First-principles data

According to r²SCAN, CoLaGeN [P4/nmm] has an energy above the ground-state hull of 0.0 meV/atom, an atomisation energy per atom of 5.19 eV atom⁻¹, an electronic density of states at the Fermi level N(E_F) of 0.42 per eV per atom, a bare electronic specific heat coefficient γ of 3.96 mJ/(mol K²) and a theoretical density of 7.45 g cm⁻³. At the r²SCAN level, Ba7RhB6O18 [R-3] shows a constant-volume heat capacity at 50 K of 141 J/(mol K), a constant-volume heat capacity at 100 K of 294 J/(mol K), a constant-volume heat capacity at 200 K of 461 J/(mol K), a constant-volume heat capacity at 298 K of 557 J/(mol K), a constant-volume heat capacity at 600 K of 698 J/(mol K) and a constant-volume heat capacity at 1000 K of 755 J/(mol K).